Calculated properties

We ran r2SCAN+rVV10 shifted to the HSE06 gap on K6BaI8 [Fm-3m] and found that its onset of direct absorption at 10 per μm is 5.56 eV, its direct absorption at 589 nm is 0.00 per μm and its efficiency of an ideal solar cell 0.5 μm thick by direct absorption is 0.0 %. When Rb2PrNpO6 [Fm-3m] is calculated with r2SCAN shifted to the HSE06 gap, the onset of direct absorption at 10 per μm is 4.09 eV, the direct absorption at 589 nm is 0.00 per μm and the efficiency of an ideal solar cell 0.5 μm thick by direct absorption is 0.3 %.